First-principles data

r2SCAN meta-GGA predicts that CoHfIrSc (100) in F$\bar{4}$3m (ScHf-terminated, with CoIr beneath and, on the other side, CoIr-terminated, with ScHf beneath) has a mean surface energy γ of 2.56 J m-2 and a directionally averaged mean tensile surface stress f of 1.5 N/m.
r2SCAN meta-GGA predicts that CaGePRu$_2$ (001) in I4mm (P-terminated, with 2 Ru beneath and, on the other side, Ca-terminated, with Ge beneath) has a mean surface energy γ of 1.05 J m-2 and a directionally averaged mean tensile surface stress f of 0.3 N/m.
r2SCAN meta-GGA gives Fe$_6$Ge$_6$Ti (0001) in P6/mmm (terminated by 2 Ge, with Ge beneath and, on the other side, Ge-terminated, with 3 Fe beneath) a mean surface energy γ of 1.28 J m-2 and a directionally averaged mean tensile surface stress f of 2.7 N/m.
r2SCAN meta-GGA gives the (10-12) surface of ScAuGe in P63mc (ending in Au over Ge and 2 Sc and, on the other side, ending in Ge over Au and 2 Sc) a mean surface energy γ of 1.26 J m-2 and a directionally averaged mean tensile surface stress f of 1.4 N/m.
r2SCAN meta-GGA gives the (001) surface of DyCu2Ge2 in I4/mmm (ending in Dy over Ge and, on the other side, ending in Ge over 2 Cu) a mean surface energy γ of 1.58 J m-2 and a directionally averaged mean tensile surface stress f of -0.4 N/m.
r2SCAN meta-GGA gives Ge$_{13}$Ru$_4$Y$_3$ (100) in Pm$\bar{3}$n (terminated by YGe$_3$ (out of Y$_2$Ge$_5$), with 2 Ge beneath and, on the other side, terminated by YGe$_2$ (out of Y$_2$Ge$_5$), with 2 Ge beneath) a mean surface energy γ of 1.25 J m-2 and a directionally averaged mean tensile surface stress f of 0.7 N/m.
r2SCAN meta-GGA predicts that C$_5$NbZr$_5$ (20$\bar{1}$) in C2/m (Zr-terminated, with NbC$_3$ beneath and, on the other side, Zr$_3$C$_2$-terminated, with Zr beneath) has a mean surface energy γ of 1.81 J m-2 and a directionally averaged mean tensile surface stress f of 3.3 N/m.
r2SCAN meta-GGA gives double perovskite Ba$_2$DyNbO$_6$ (100) (O-terminated, with 2 Ba beneath and, on the other side, DyNbO$_4$-terminated, with O beneath) a mean surface energy γ of 1.09 J m-2, a filled surface-state position with respect to the VB maximum of 0.67 eV, an energy separation of unfilled surface states below the conduction-band bottom of 0.18 eV and a directionally averaged mean tensile surface stress f of 1.5 N/m.